Calculated properties

Formula & Space group & Theory & Result \\
\hline
Mg$_2$Ge$_2$As$_3$P & C2 & PET-OMAD-S (machine-learned potential) & Hill shear modulus 25.64 GPa; aggregate Young's modulus Y (VRH) 66.95 GPa; maximum zone-centre phonon frequency ω$_{max}$ of the modelled cell 354.6 cm⁻¹; energy relative to the composition-weighted average of MgGeP$_2$ and MgGeAs$_2$ in their I$\bar{4}$2d forms 1.157 meV per atom; ν$_H$ 0.306; speed of sound (longitudinal, polycrystalline) 4.844 km/s \\
Al$_3$CuNiRh & Amm2 & MACE-MPA-0 (machine-learned potential) & Hill shear modulus 57.38 GPa; aggregate Young's modulus Y (VRH) 152.3 GPa; ν$_H$ 0.327; speed of sound (longitudinal, polycrystalline) 5.920 km/s; transverse wave speed c$_T$ in a polycrystalline solid 3.002 km/s; Debye temperature from elastic constants 422.8 K \\
ZnRuSrH$_6$ & R3m & PET-OMat-S+D3(BJ) (machine-learned potential) & Hill shear modulus 14.79 GPa; aggregate Young's modulus Y (VRH) 40.79 GPa; stiffness matrix element C11 114.5 GPa; stiffness matrix element C12 28.67 GPa; stiffness matrix element C13 34.81 GPa; stiffness matrix element C33 83.96 GPa \\
Al$_4$AgNi$_3$ & P4/mmm & SevenNet-l3i5 (machine-learned potential) & Hill shear modulus 28.82 GPa; aggregate Young's modulus Y (VRH) 81.05 GPa; stiffness matrix element C11 179.4 GPa; stiffness matrix element C12 126.3 GPa; stiffness matrix element C13 128.6 GPa; stiffness matrix element C33 172.1 GPa \\
TaTiCo3Cu & R3m & EAM (force field) & Hill shear modulus 68.16 GPa; aggregate Young's modulus Y (VRH) 180.7 GPa; stiffness matrix element C11 271.7 GPa; stiffness matrix element C12 127.6 GPa; stiffness matrix element C13 119.0 GPa; stiffness matrix element C33 275.7 GPa \\
Pt$_5$NiRh$_4$ & P3m1 & PET-OMat-S (machine-learned potential) & Hill shear modulus 50.00 GPa; aggregate Young's modulus Y (VRH) 139.8 GPa; stiffness matrix element C11 352.8 GPa; stiffness matrix element C12 179.2 GPa; stiffness matrix element C13 166.9 GPa; stiffness matrix element C33 330.1 GPa \\
GaZn$_8$Ag$_2$ & C2/m & PET-OMAD-S (machine-learned potential) & Hill shear modulus 16.69 GPa; aggregate Young's modulus Y (VRH) 47.09 GPa; ν$_H$ 0.410; speed of sound (longitudinal, polycrystalline) 3.639 km/s; transverse wave speed c$_T$ in a polycrystalline solid 1.419 km/s; Debye temperature from elastic constants 195.4 K \\
Cd3ZnSTeSe2 & Amm2 & Stillinger-Weber (force field) & Hill shear modulus 29.30 GPa; aggregate Young's modulus Y (VRH) 75.16 GPa; maximum zone-centre phonon frequency ω$_{max}$ of the modelled cell 390.7 cm⁻¹; energy relative to the composition-weighted average of Cd$_3$ZnSTe$_3$ and Cd$_3$ZnSSe$_3$ in their Amm2 forms 32.34 meV per atom; ν$_H$ 0.283; speed of sound (longitudinal, polycrystalline) 4.177 km/s \\
GaInN$_2$ & P3m1 & PET-OMAD-S (machine-learned potential) & Hill shear modulus 67.27 GPa; aggregate Young's modulus Y (VRH) 175.5 GPa; stiffness matrix element C11 239.5 GPa; stiffness matrix element C12 105.3 GPa; stiffness matrix element C13 89.46 GPa; stiffness matrix element C33 300.6 GPa \\
Sn$_2$CdMgAs$_4$ & I$\bar{4}$ & DFT (PBEsol) & Hill shear modulus 22.33 GPa; aggregate Young's modulus Y (VRH) 58.69 GPa; stiffness matrix element C11 71.94 GPa; stiffness matrix element C12 43.24 GPa; stiffness matrix element C13 43.13 GPa; stiffness matrix element C33 70.53 GPa \\
ullmannite-type IrSbSe & - & PET-OMAD-S (machine-learned potential) & Hill shear modulus 76.71 GPa; aggregate Young's modulus Y (VRH) 193.2 GPa; stiffness matrix element C11 261.8 GPa; stiffness matrix element C12 69.84 GPa; stiffness matrix element C44 66.01 GPa; ν$_H$ 0.259 \\
Sc$_4$STe$_5$ & C2/m & MACE-MPA-0 (machine-learned potential) & Hill shear modulus 20.66 GPa; aggregate Young's modulus Y (VRH) 50.40 GPa; ν$_H$ 0.220; speed of sound (longitudinal, polycrystalline) 3.401 km/s; transverse wave speed c$_T$ in a polycrystalline solid 2.038 km/s; Debye temperature from elastic constants 220.1 K \\